Simulation summary

Compound, Space group, Functional, Result
KRhS2, No. 164, rev-vdW-DF2, volume 20.2 Å3/atom
Sr2Ca2P3, No. 12, r2SCAN+rVV10, shear modulus 25 GPa; elastic modulus 63 GPa